DFT results

compound & symmetry & functional & result \\
\hline
Pd2SnSb & Pmma & r2SCAN & optical reflectivity R at 450 nm 55 %; optical reflectivity R at 550 nm 68 %; optical reflectivity R at 633 nm 69 %; optical reflectivity R at 650 nm 68 % \\
Sc6RhBi2 & P-62m & r2SCAN & imaginary part of the interband dielectric function at 3 eV 15; imaginary part of the interband dielectric function at 5 eV 8.5 \\
NiTiO3 & P1 & r2SCAN+U & hydrostatic pressure coefficient of the energy gap -12.1 meV/GPa; calculated volumetric deformation potential of the energy gap 2.40 eV; calculated direct band gap deformation potential ∂Eg,dir/∂ln V 1.93 eV; normalized volume derivative of the magnetic moment, (V/M)(dM/dV) 0.03; inverse volume compressibility 199 GPa \\
La12MgAl3 & P4/mmm & r2SCAN & elastic constant C11 55.2 GPa; elastic constant C12 24.3 GPa; elastic constant C13 26.1 GPa; elastic constant C33 58.7 GPa; elastic constant C44 23.9 GPa; elastic constant C66 23.5 GPa \\